DFT results

CsGaSe2 (C2/c), P = 1.5 GPa
functional: PBEsol
static permittivity: 8.4

K2Co(SeO4)2·2H2O (P-1)
functional: r2SCAN+U and HSE06
static permittivity: 5.9

Na8SnSb4 (Fd-3m)
functional: r2SCAN and r2SCAN+rVV10
static permittivity: 10.7

chalcopyrite zinc germanium phosphide
functional: HSEsol
static permittivity: 11.3
observed: static permittivity = 11.48 (chalcopyrite)